{"formula": "YAg2In", "sg": "Fm-3m", "xc": "LDA", "cell volume [Å³]": 313.5, "number of atoms in the cell": 16}
{"formula": "CuAu-ordered CuInSe2", "xc": "r2SCAN", "cell volume V [Å³]": 98.28, "number of formula units Z": 1, "volume per atom [Å³]": 24.57}
{"formula": "TiNbAl6", "sg": "No. 123", "xc": "PBEsol", "unit-cell volume [Å³]": 124.9, "number of formula units Z": 1}
{"formula": "ordered MoS1.75Se0.25", "sg": "No. 6", "xc": "PBE+D3(BJ)", "cell volume (12 atoms) [Å³]": 210.9}
{"formula": "K2BaO", "sg": "Cmcm", "xc": "r2SCAN", "volume of the conventional unit cell [Å³]": 1590, "number of atoms in the cell": 32}
{"formula": "Mo3N4", "sg": "No. 58", "xc": "PBEsol", "unit cell volume (Z = 2) [Å³]": 148.4}
{"formula": "NaYTe4O10", "sg": "P42/nbc", "xc": "PBEsol", "unit cell volume [Å³]": 1073, "number of atoms in the cell": 64}
{"formula": "AuSn5P4", "sg": "No. 139", "xc": "PET-MAD-S 1.6 (machine-learned potential)", "cell volume [Å³]": 435.6, "number of atoms in the cell": 20}
{"formula": "Na2Mo2O7", "sg": "No. 4", "xc": "r2SCAN+rVV10", "unit-cell volume [Å³]": 274.3, "number of atoms in the cell": 22}
{"formula": "TlSe-type TlInTe2", "xc": "r2SCAN", "unit-cell volume [Å³]": 545.8, "number of atoms in the cell": 16}
{"formula": "SnTa2O7", "sg": "No. 119", "xc": "r2SCAN+rVV10", "unit cell volume [Å³]": 274.0, "number of atoms in the cell": 20}
{"formula": "YInS2", "sg": "No. 166", "xc": "r2SCAN", "unit cell volume (hexagonal axes) [Å³]": 309.1, "number of atoms in the cell": 12}
{"formula": "D0a Cu3Al", "xc": "HSE06", "unit cell volume (Z = 2) [Å³]": 99.63, "volume per atom [Å³]": 12.45}
{"formula": "rock-salt TiC", "sg": "Fm-3m", "xc": "PBEsol", "unit cell volume (8 atoms) [Å³]": 79.39}
{"formula": "B2 RuAl", "xc": "r2SCAN-L", "cell volume V (Z = 1) [Å³]": 26.78, "volume per atom [Å³]": 13.39}
{"formula": "Na2Ta6B3S6", "sg": "No. 162", "xc": "r2SCAN", "conventional cell volume [Å³]": 284.1, "number of formula units Z": 1}